First-principles data

hexagonal Ge$_3$Sb$_2$O$_9$ in P6$_3$/m / r2SCAN+rVV10 / conventional cell volume (Z = 2) 411.9 Å³
trigonal PtPbAsO$_6$ in P312 / MACE-MPA-0 (machine-learned potential) / conventional cell volume (9 atoms) 124.8 Å³
orthorhombic YAg$_7$Al$_5$ in Imm2 / r²SCAN / conventional cell volume 452.7 Å³ / number of formula units Z 2 / volume per atom 17.41 Å³
cubic ordered AlAs$_{0.75}$P$_{0.25}$ in P-43m / GFN1-xTB (tight binding) / conventional cell volume 172.4 Å³ / number of atoms in the cell 8 / volume per atom 21.55 Å³
orthorhombic Cu$_3$Ag$_2$Cd in Cmmm / r²SCAN / conventional cell volume 357.4 Å³ / number of atoms in the cell 24
tetragonal NiAgRu$_2$ in P4/mmm / PET-OMat-S (machine-learned potential) / conventional cell volume (Z = 1) 55.70 Å³
tetragonal hafnia (HfO$_2$) in I4/m / PBE0 / conventional cell volume (Z = 8) 381.1 Å³ / volume per atom 15.88 Å³
orthorhombic aluminum oxide (Al$_2$O$_3$) in Pnma / HSE (remark: doubtful: a label or description may not fit the structure that was computed) / conventional cell volume 224.1 Å³ / number of formula units Z 4
orthorhombic ZrTiSi$_2$O$_8$ in Immm / r²SCAN / conventional cell volume 232.8 Å³ / number of formula units Z 2
orthorhombic Lu$_3$HfAs$_4$ in Cmmm / r²SCAN / conventional cell volume 349.3 Å³ / number of formula units Z 2
monoclinic Sn$_3$Se$_4$ in C2/m / r²SCAN / conventional cell volume (14 atoms) 392.4 Å³
tetragonal GdSnTe in P4/nmm / r²SCAN / conventional cell volume (Z = 2) 173.1 Å³ / volume per atom 28.85 Å³